Computed values

CoO4PdZn (Imma, #74), (110) facet, outermost layer CoPdO4, subsurface Zn and, on the other side, outermost layer Zn, subsurface CoPdO4 by DFT-r2SCAN -> γ_avg 1.12 J/m², average isotropic surface stress (positive = tensile) 1.9 N/m
Al3Ba2Zn2 (C2/m, #12) by DFT-r2SCAN -> reflectance at 450 nm 50 %, reflectance at 550 nm 48 %, reflectance at 633 nm 48 %, reflectance at 650 nm 49 %
orthorhombic S2Si, +3% axial strain in the [100] direction by optPBE-vdW -> lowest optical phonon frequency at Γ (imaginary shown as negative) 70.73 cm-1
Cu7O19V6 (P-1, #2) by r2SCAN+U -> E_above_hull 6 meV per atom, density 5.20 g/cm3
CeIIr (P-3m1, #164) by r2SCAN+rVV10 -> asymmetry parameter η of the I EFG tensor 0.00
double perovskite CaF6He2Zr by PET-MAD-S 1.6 (machine-learned potential) -> lowest optical phonon frequency at Γ (imaginary shown as negative) 32.84 cm-1
Ge4PSc8 (R-3m, #166), under 5 GPa by mTASK (remark: doubtful: the average over energy may be far from the value at the Fermi level itself, and can even change the other way) -> DOS within ~0.4 eV of EF 0.712 states/eV per atom
F5KNp (C2/c, #15) by r2SCAN+U -> E_above_hull 115 meV per atom, density 3.93 g/cm3
CrNaO7P2 (P21/c, #14) by DFT-HSE06 -> calculated minimum vertical gap between the valence and conduction bands 5.22 eV
YIn3Se4 (R-3m) by r2SCAN+rVV10 -> G 21.7 GPa, E 56.1 GPa, Poisson's coefficient ν 0.29, density 5.76 g/cm3, bulk modulus −V(∂P/∂V) 45.0 GPa, universal elastic anisotropy (AU) 0.55
Cd4MgS5 (I-4, #82), substitutional nitrogen on the sulfur site, 8g site at (0.1, 0.81, 0.76) by r2SCAN+rVV10 with HSE06 band edges (remark: further charges may be stable) -> N_unpaired (q = +2) 1, N_unpaired (q = 0) 1, N_unpaired (q = -1) 0.00
Fe3W (Pm-3m, #221) by DFT-HSE06 (remark: doubtful: the cell isn't fully relaxed) -> net spin moment 2.17 μB/atom
YFeRuSi2 (I-4m2) by r2SCAN+SOC -> orbital magnetic moment of ruthenium with spins along [1 0 0] 0.002 Bohr magnetons, Fe orbital magnetic moment (spin quantization axis along b) 0.064 Bohr magnetons, Ru orbital magnetic moment (spin quantization axis along b) 0.004 Bohr magnetons
rock salt CsI, p-type transport by r2SCAN+SOC -> S (900 K, doping 1e+18 cm⁻³) 816 μV/K, S (900 K, doping 1e+19 cm⁻³) 617 μV/K, S (900 K, doping 1e+20 cm⁻³) 419 μV/K, S (900 K, doping 1e+21 cm⁻³) 222 μV/K
Dy3GaS6 (Cmc21, #36), (010) facet, outermost layer 2 S, subsurface S by DFT-r2SCAN (remark: 4f levels left out) -> filled surface-state level above Ev 1.12 eV, half the trace of the surface stress tensor (tensile positive) -0.8 N/m
hexagonal BN, aluminum–vacancy complex (Al(B)–V(N)) by DFT-r2SCAN (remark: Al_B–v_N(-1) has rearranged away from the named sites) -> (0/1-) thermodynamic transition level above the valence band edge 3.46 eV